Task: estimate the DFT-r2SCAN result for Ge4Sn2S4TeSe in Cm, #8 (remark: doubtful: it relaxed to a cell whose proportions differ from the given one's by over 8%).
Answer: unit-cell volume 588.6 Å³, number of atoms in the cell 24 and volume per atom 24.53 Å³

Q: What does MACE-MPA-0 (machine-learned potential) give for NaCl-type thulium monoantimonide?
A: The unit-cell volume is 231.6 Å³, the number of formula units Z is 4 and the volume per atom is 28.94 Å³.

Task: estimate the MS-PBEl result for BaMg in Pm-3m.
Answer: unit-cell volume (Z = 1) 84.78 Å³

Q: What does EAM (force field) give for Au9Mg2 in C2/m, #12?
A: The unit-cell volume (Z = 2) is 384.5 Å³.

Task: estimate the DFT-PBEsol result for TlNaSe3 in Cm, #8.
Answer: unit-cell volume (Z = 2) 259.6 Å³

Task: estimate the PET-MAD-S 1.6 (machine-learned potential) result for MgO in Fm-3m.
Answer: unit-cell volume (8 atoms) 74.23 Å³

Q: What does r²SCAN+rVV10 give for BeHg3Te4 in I-42m, #121?
A: The unit-cell volume (Z = 2) is 496.6 Å³.

Q: What does WC give for PbCdSe2 in P-4m2, #115?
A: The unit-cell volume is 132.5 Å³ and the number of formula units Z is 1.